Simulation summary

[DFT-r2SCAN] tetragonal Mn2Fe4AlIn5 (#139): energy of formation = 0.17 eV per atom